First-principles data

At the BEEF-vdW level, vysotskite (palladium sulfide) shows a unit cell volume (Z = 8) of 289.2 Å³.

According to r2SCAN, OsLi3O4 (No. 43) has a unit cell volume (Z = 8) of 548.5 Å³.

At the r2SCAN level, AlGaFeSe4 (No. 156) shows a volume of the conventional unit cell (Z = 1) of 167.7 Å³.

According to r2SCAN, Hf3Ru2Au (P4/mmm) has a volume of the conventional unit cell of 106.5 Å³ and a number of atoms in the cell of 6.